First-principles data

formula; symmetry; system; functional; remark; result
NaO6Si2V pyroxene; -; -; B3LYP; in its own antiferromagnetic order; total magnetic moment per atom 0.0 μ_B/atom
P41212 SiO2(100) on R-3 Ba2BiSbO6(11-20); -; -; r2SCAN+rVV10 with HSE06 band edges; -; "valence band offset Ev(SiO2) − Ev(Ba2BiSbO6) -2.84 eV; conduction band offset Ec(SiO2) − Ec(Ba2BiSbO6) 2.01 eV"
Al3In2Sb5; Imm2; -; PET-MAD-S 1.6 (machine-learned potential); -; atomic volume 32 Å3/atom
Au4LaPd2; I4/mmm; -; r2SCAN; -; "energy width ΔE of the hyperbolic window 0.00 eV; average imaginary part of the interband relative permittivity (800–2500 nm) 36"
CaPdPt2B; P4/mmm; -; r2SCAN; -; "3d-projected local density of states at the Fermi level per eV per calcium atom 0.096; 4d-projected local density of states at the Fermi level per eV per palladium atom 0.21; 5d-projected local density of states at the Fermi level per eV per platinum atom 0.46; 2p-projected local density of states at the Fermi level per eV per boron atom 0.44"
CuAuAl2Te4; I-42m; -; r2SCAN+rVV10; -; E_form -0.3 eV atom⁻¹
Nb5S8; C2/m; -; r2SCAN+rVV10; -; DOS(EF) 0.26 per eV per atom
CaGeNi; P4/nmm; -; r2SCAN; -; E_form -0.6 eV atom⁻¹
AsS2; P21; -; r2SCAN + SOC; -; intrinsic Seebeck coefficient at 900 K with DOS scattering -478 uV/K
Mg2Pd3In; P-3m1; -; r2SCAN; -; "4d-projected local density of states at the Fermi level per eV per palladium atom 0.21; 5s-projected local density of states at the Fermi level per eV per indium atom 0.082; 5p-projected local density of states at the Fermi level per eV per indium atom 0.57"
Fe3LaO9Sr2; P-3m1; -; HSE06; -; "high-frequency dielectric constant 14.6; index of refraction (n) 3.82; Δn 0.990; sub-bandgap reflectance 0.342; electronic polarisability 34.1 Å³ per formula unit"
AlB2-type B2Zr; -; interstitial Ni; r2SCAN; with the framework broken; binding energy Eb of one inserted Ni atom -6.71 eV
BaMo(PO4)2; C2/m; -; r2SCAN+U; -; "electric field gradient Vzz at Ba -12.4 ×10²¹ V/m²; barium electric field gradient (EFG) asymmetry parameter 0.09; absolute value of the nuclear quadrupole coupling constant of barium 71.0 MHz; highest nuclear quadrupole resonance frequency of barium 35.5 MHz; electric field gradient Vzz at Mo 14.2 ×10²¹ V/m²; molybdenum electric field gradient (EFG) asymmetry parameter 0.85"
AsSc2Se(11-20); R-3m; 3.8 Å film; PBEsol; -; electron work function 3.5 eV
LaNi9Sc2; P63/mmc; -; r2SCAN; -; "plasma energy ħω_p 2.60 eV; root mean square (RMS) electron velocity on the Fermi surface 1.99 ×10⁵ m/s; interconnect figure of merit ρλ 16.2 ×10⁻¹⁶ Ω m²; plasma frequency along the direction where it is lowest 2.58 eV; largest principal plasma frequency 2.64 eV; figure of merit ρλ along the optimal transport axis 15.9 ×10⁻¹⁶ Ω m²"
OTi; P-6m2; -; r2SCAN+U; -; "absorption cross section per unit volume of a small sphere in water from 400 to 700 nm 9.9 μm²/μm³; absorption cross section per unit volume of a small sphere in water from 700 to 1350 nm 1.9 μm²/μm³"